First-principles data

* Cu₄₁W₅₉ metallic glass: r2SCAN meta-GGA (remark: a learned potential made the glass; this method failed its lab check) total thermal conductivity at 300 K 5.43 W/(m K), electronic thermal conductivity at 300 K 4.86 W/(m K), vibrational thermal conductivity at 300 K 0.57 W/(m K)
* amorphous W40Ni30P20B10: r2SCAN meta-GGA (remark: a learned potential made the glass; this method failed its lab check) total thermal conductivity at 300 K 4.24 W/(m K), electronic thermal conductivity at 300 K 3.77 W/(m K), vibrational thermal conductivity at 300 K 0.47 W/(m K)
* a-Ni₀.₅B₀.₄Ta₀.₁: r2SCAN meta-GGA (remark: a learned potential made the glass; this method failed its lab check) total thermal conductivity at 300 K 4.75 W/(m K), electronic thermal conductivity at 300 K 4.10 W/(m K), vibrational thermal conductivity at 300 K 0.65 W/(m K)
* Al₇Ni₂₆Zr₆₇ metallic glass: r2SCAN meta-GGA (remark: a learned potential made the glass; this method failed its lab check) total thermal conductivity at 300 K 4.93 W/(m K), electronic thermal conductivity at 300 K 4.35 W/(m K), vibrational thermal conductivity at 300 K 0.58 W/(m K)